| Crystal | Symmetry | System | Theory | Remark | Result |
|---|---|---|---|---|---|
| CuGa2 with silver occupying 3 out of 7 copper sites and aluminum occupying 7 out of 14 gallium sites | - | - | r²SCAN | it fails the test of stability | volume change on forming from the elements 0.118 %; heat of formation -0.0347 eV/atom; energy above competing phases 0.063 eV/atom |
| ScCo4Zn8 | I4/mmm, #139 | - | r²SCAN | - | energy above hull 8 meV/atom; cohesive energy 2.82 eV/atom; states at Fermi level 0.41 per eV per atom; unenhanced Sommerfeld coefficient 12.5 mJ/(mol K²); density 7.55 g/cm³ |
| Hf2MnIr2NiAl2 | P-4m2, #115 | - | PBEsol+DMFT | - | electronic heat capacity coefficient γ 16.632 mJ/(mol K²) |
| Ir2Pt3Ni2 | R3m, #160 | - | PBEsol+DMFT | - | electronic heat capacity coefficient γ 25.641 mJ/(mol K²) |
| WNiP8 | P-31c | - | r²SCAN | - | energy above hull 15 meV/atom; cohesive energy 4.24 eV/atom; states at Fermi level 0.17 per eV per atom; unenhanced Sommerfeld coefficient 3.9 mJ/(mol K²); density 5.53 g/cm³; formation energy with spin-orbit coupling -0.259 eV/atom |
| TaRu5 | Cmmm, #65 | - | r²SCAN | - | energy above hull 82 meV/atom; cohesive energy 6.67 eV/atom; states at Fermi level 0.92 per eV per atom; unenhanced Sommerfeld coefficient 13.02 mJ/(mol K²); density 13.32 g/cm³; formation energy with spin-orbit coupling -0.100 eV/atom |
| CaNi4GeP2 | P4/mmm, #123 | - | PBEsol+DMFT | - | electronic heat capacity coefficient γ 11.848 mJ/(mol K²) |
| CsRb2RhO4 | I-4m2, #119 | uniaxially strained by -2% along [001] | PBEsol+DMFT | - | electronic heat capacity coefficient γ 15.768 mJ/(mol K²) |